DFT results

Crystal	Space group	Method	Birefringence at 589 nm (if below the direct band gap)	Refractive index at 589 nm (for photon energies below the direct gap)
W₂InRbO₈	P-3m1	r2SCAN with independent particles and HSE06's gap, at 589 nm	0.039	1.73